First-principles data

Calculations on vanadium tin molybdenum oxide (V$_{2}$SnMoO$_{8}$) (space group Immm) with LAK (remark: another spin order may be lower) yield a net magnetic moment of 4.00 μB/formula unit.
With DFT (r2SCAN), we obtain for spinel Ni$_{3}$O$_{4}$ a M$_{tot}$ per f.u. of 0.00 μB.